First-principles data

Ga1 Mn5 Se8 [F-43m] by r²SCAN => net spin moment 0.9 μB/atom